Sn6Ge5Si5 (P3m1), +2% biaxial strain in the (0001) plane, other dimensions held | SOGGA | total energy per atom referenced to zero strain 9.346 meV/atom | ⟨σ_∥⟩ (tension positive) 2.896 GPa
ordered Sn₀.₃₇₅Si₀.₆₂₅ (P-4m2, No. 115), point defect V_Si (q = 0) (next to 4 Si), supercell size: 32 atoms, chemical potential limit: Sn-rich | r2SCAN (remark: doubtful: it includes the strain energy of another functional's geometry) | E_form 3.6 eV
NiPt(NH₃)₄(C₂O₄)₂·4H₂O (I222, No. 23) | HSE06 | maximum magnitude of the atomic-sphere moment μ(Ni) 1.73 Bohr magnetons
ordered Ga₀.₅Al₀.₅P (P-4m2, No. 115), point defect V_Al | r2SCAN with HSE06 band edges (remark: further charges may be stable) | unpaired electron count at charge +3 0.00 | unpaired electron count at charge +1 0.00 | unpaired electron count at charge -1 2 | unpaired electron count at charge -2 1 | unpaired electron count at charge -3 0.00
C₅H₇O₂Tl (thallium acetylacetonate) (Iba2, No. 45) | r2SCAN+rVV10 | band gap pressure coefficient -145 meV/GPa | calculated volumetric deformation potential of the energy gap 2.09 eV | calculated direct band gap deformation potential ∂E_g,dir/∂ln V 1.40 eV | bulk modulus of elasticity 14.4 GPa
orthorhombic magnesium silicon nitride (Pna2₁, No. 33), (100)-plane biaxial strain: +1.5% | LDA | cell volume per atom 11 Å3/atom
TaRhSn (F-43m, No. 216), (331) surface plane, terminated by half a layer of Ta, with Rh beneath, from the bulk band edges | HSE06 | CBM depth below vacuum 3.7 eV
AgInGeSe₄ (I-4, No. 82) | r2SCAN+rVV10 | energy above hull (E_hull) 0.0 meV/atom | atomization energy per atom 3.39 eV per atom | ρ_calc 5.59 g/cm3